Computed values

At the DFT-r2SCAN level, CuZn (Pnma, No. 62) shows an imaginary part of the interband dielectric function at 3 eV of 9.7 and an imaginary part of the interband dielectric function at 5 eV of 5.3. At the DFT-r2SCAN level, LaBiScO2 (Cmcm) shows an imaginary part of the interband dielectric function at 3 eV of 7.1 and an imaginary part of the interband dielectric function at 5 eV of 4.7. According to DFT-r2SCAN, BaAgGa$_{2}$Sn (Imm2, No. 44) has an imaginary part of the interband dielectric function at 3 eV of 15 and an imaginary part of the interband dielectric function at 5 eV of 5.1. At the DFT-r2SCAN level, ErPtGe$_{2}$ (Immm, No. 71) shows an imaginary part of the interband dielectric function at 3 eV of 15 and an imaginary part of the interband dielectric function at 5 eV of 10. According to DFT-r2SCAN, Na2PdPb (C2/m) has an imaginary part of the interband dielectric function at 3 eV of 7.2 and an imaginary part of the interband dielectric function at 5 eV of 3.4. At the DFT-r2SCAN level, LaRu2AlC (Cmcm) shows an imaginary part of the interband dielectric function at 3 eV of 15 and an imaginary part of the interband dielectric function at 5 eV of 8.6. At the DFT-r2SCAN level, CsCl-type YbMg shows an imaginary part of the interband dielectric function at 0.5 eV of 83, an imaginary part of the interband dielectric function at 0.75 eV of 48, an imaginary part of the interband dielectric function at 1 eV of 30, an imaginary part of the interband dielectric function at 1.25 eV of 17, an imaginary part of the interband dielectric function at 1.5 eV of 12 and an imaginary part of the interband dielectric function at 2 eV of 9.8. At the DFT-r2SCAN level, Y5NS5 (C2/m) shows an imaginary part of the interband dielectric function at 0.5 eV of 1.7, an imaginary part of the interband dielectric function at 0.75 eV of 3.6, an imaginary part of the interband dielectric function at 1 eV of 4.6, an imaginary part of the interband dielectric function at 1.25 eV of 3.6, an imaginary part of the interband dielectric function at 1.5 eV of 3.2 and an imaginary part of the interband dielectric function at 2 eV of 1.1. According to DFT-r2SCAN, Sc$_{3}$TaAl$_{8}$ (R3m, No. 160) has an imaginary part of the interband dielectric function at 3 eV of 15 and an imaginary part of the interband dielectric function at 5 eV of 11. According to DFT-r2SCAN, Nb$_{4}$AuC$_{2}$ (Cmcm, No. 63) has an imaginary part of the interband dielectric function at 0.5 eV of 57, an imaginary part of the interband dielectric function at 0.75 eV of 53, an imaginary part of the interband dielectric function at 1 eV of 47, an imaginary part of the interband dielectric function at 1.25 eV of 39, an imaginary part of the interband dielectric function at 1.5 eV of 31 and an imaginary part of the interband dielectric function at 2 eV of 23. At the DFT-r2SCAN level, La2Cu7In3 (P2/m) shows an imaginary part of the interband dielectric function at 3 eV of 8.7 and an imaginary part of the interband dielectric function at 5 eV of 8.3. At the DFT-r2SCAN level, ZrNiRuGa (F-43m) shows an imaginary part of the interband dielectric function at 0.5 eV of 42, an imaginary part of the interband dielectric function at 0.75 eV of 40, an imaginary part of the interband dielectric function at 1 eV of 15, an imaginary part of the interband dielectric function at 1.25 eV of 17, an imaginary part of the interband dielectric function at 1.5 eV of 21 and an imaginary part of the interband dielectric function at 2 eV of 19. At the DFT-r2SCAN level, AgSbSeS (P4/mmm) shows an imaginary part of the interband dielectric function at 0.5 eV of 77, an imaginary part of the interband dielectric function at 0.75 eV of 61, an imaginary part of the interband dielectric function at 1 eV of 49, an imaginary part of the interband dielectric function at 1.25 eV of 38, an imaginary part of the interband dielectric function at 1.5 eV of 27 and an imaginary part of the interband dielectric function at 2 eV of 18. According to DFT-r2SCAN, ordered YAlSn$_{0.5}$Si$_{0.5}$ (Amm2, No. 38) has an imaginary part of the interband dielectric function at 0.5 eV of 30, an imaginary part of the interband dielectric function at 0.75 eV of 34, an imaginary part of the interband dielectric function at 1 eV of 32, an imaginary part of the interband dielectric function at 1.25 eV of 26, an imaginary part of the interband dielectric function at 1.5 eV of 24 and an imaginary part of the interband dielectric function at 2 eV of 22. According to DFT-r2SCAN, SrAg$_{2}$AuIn (Imm2, No. 44) has an imaginary part of the interband dielectric function at 3 eV of 3.5 and an imaginary part of the interband dielectric function at 5 eV of 3.9. At the DFT-r2SCAN level, UFeGeN (P4/nmm, No. 129) shows an imaginary part of the interband dielectric function at 3 eV of 14 and an imaginary part of the interband dielectric function at 5 eV of 7.4.